{"compound": "KNaTe", "space_group": "No. 62", "system": "sodium-on-potassium antisite defect", "method": "r²SCAN+rVV10 with HSE06 band edges", "zero-phonon line for electron capture in charge state +1 [eV]": 2.72, "Franck-Condon shift dFC for capture of an electron by a center of charge +1 [eV]": 0.40, "mean phonon energy ħω for electron capture at q = +1 [meV]": 17, "Huang–Rhys factor (lower bound) for electron capture in the +1 charge state": 23.6, "configuration-coordinate crossing-point barrier for electron capture by the +1 charge state [eV]": 3.38, "photoluminescence peak energy for radiative recombination of a conduction-band electron with the defect in charge state +1 [eV]": 2.32}
{"compound": "RuCo2Ni2", "space_group": "No. 166", "method": "MACE-MPA-0 (machine-learned potential)", "ΔEf [eV atom⁻¹]": 0.1}
{"compound": "Sc2Pt4GaSi", "space_group": "Amm2", "method": "r2SCAN", "⟨ε2^inter⟩ (800–2500 nm)": 16}
{"compound": "In2HfF6", "space_group": "P-3m1", "method": "r²SCAN+rVV10", "Hf NQCC (absolute value) [MHz]": 247, "highest-frequency Hf NQR line [MHz]": 53.0, "EFG Vzz (F) [×10²¹ V/m²]": 6.40, "asymmetry parameter η of the F EFG tensor": 0.01}
{"compound": "ordered Hf0.5Ti0.5Si", "space_group": "No. 26", "method": "r2SCAN", "ωp [eV]": 2.57, "square root of the mean-square Fermi velocity [×10⁵ m/s]": 4.29, "electrical resistivity times electron MFP [×10⁻¹⁶ Ω m²]": 32.8, "minimum plasma frequency [eV]": 2.49, "maximum plasma frequency [eV]": 2.63, "resistivity scaling figure of merit ρλ for the best axis [×10⁻¹⁶ Ω m²]": 30.5}
{"compound": "InSbF6", "space_group": "No. 12", "system": "+1.5% [100]/[010] shear strain", "method": "r2SCAN", "shear stress [GPa]": 0.012}
{"compound": "C14H15ClN2OPd", "space_group": "No. 2", "method": "r²SCAN+rVV10", "EFG Vzz (O) [×10²¹ V/m²]": 20.8, "asymmetry parameter η of the O EFG tensor": 0.74, "O NQCC (absolute value) [MHz]": 12.9, "highest-frequency O NQR line [MHz]": 3.55, "EFG Vzz (Cl) [×10²¹ V/m²]": 8.56, "asymmetry parameter η of the Cl EFG tensor": 0.30}
{"compound": "LaNi2SnGe", "space_group": "No. 129", "method": "r2SCAN", "average Bader volume per La atom [Å3]": 21.2, "average Bader volume per Ni atom [Å3]": 15.5, "average Bader volume per Sn atom [Å3]": 21.7, "average Bader volume per Ge atom [Å3]": 18.9}
{"compound": "I-42d ZnGeP2(110) on I-42d CuInS2(110)", "method": "r²SCAN+rVV10", "work of separation (WoS) [J/m²]": 1.62, "min. cross-interface atomic distance [Å]": 2.24, "interface dipole [eV]": 0.12}
{"compound": "Sc2ZnGa3", "space_group": "No. 69", "method": "r2SCAN", "R at λ = 450 nm [%]": 50, "R at λ = 550 nm [%]": 51, "R at λ = 633 nm [%]": 53, "R at λ = 650 nm [%]": 53}
{"compound": "Ag2MnSnCl6", "space_group": "No. 148", "method": "r²SCAN+U+rVV10", "magnitude of the spin contribution to the manganese magnetic moment in the presence of SOC [μB]": 4.49}
{"compound": "Cs2ZnSn", "space_group": "Cmcm", "method": "r2SCAN", "electron band mass [m_0]": 0.73}
{"compound": "Hf2Ti3Ni2", "space_group": "No. 12", "method": "r2SCAN", "elastic stiffness constant C44 [GPa]": 64.1, "elastic stiffness constant C55 [GPa]": 37.4, "elastic stiffness constant C66 [GPa]": 73.8, "elastic stiffness constant C15 [GPa]": 2.0, "elastic stiffness constant C25 [GPa]": -9.6, "elastic stiffness constant C35 [GPa]": 25.3}
{"compound": "Eu3Pd4As4", "space_group": "No. 47", "method": "r2SCAN", "elastic stiffness constant C44 [GPa]": 41.6, "elastic stiffness constant C55 [GPa]": 37.5, "elastic stiffness constant C66 [GPa]": 37.2}
{"compound": "KZn2Sb2 (001) surface", "space_group": "No. 139", "method": "r2SCAN", "surface energy γ [J/m²]": 0.3}
{"compound": "cubic lanthanum monoselenide (100) on a rhombohedral IGZO(11-20) substrate", "method": "r²SCAN+rVV10 with HSE06 band edges", "remark": "this method failed a lab check: a barrier's change between two metals on one substrate", "barrier height ΦBn [eV]": -0.46, "barrier height ΦBp [eV]": 3.45}